Task: estimate the r²SCAN result for monoclinic Ca₂Sb₂O₂Se₃(100) surface [C2/m, #12] (terminated by half a plane of Se over Ca).
Answer: perpendicular relaxation of the outermost selenium atoms away from the slab's central plane 0.24 Å